First-principles data

Formula, Space group, Theory, Result
orthorhombic La3Co2Ge3, "Cmcm, No. 63", DFT-r2SCAN, unit cell volume 724.5 Å³; number of formula units Z 4; volume per atom 22.64 Å³
orthorhombic SrCeAgSe2S, "Cmcm, No. 63", r2SCAN+rVV10, unit cell volume 614.2 Å³; number of atoms in the cell 24
monoclinic PdTi2Se4, "C2/m, No. 12", DFT-r2SCAN, unit cell volume (Z = 2) 280.6 Å³
tetragonal lead selenide, "I4/mmm, No. 139", rev-vdW-DF2, unit cell volume 117.4 Å³; number of atoms in the cell 4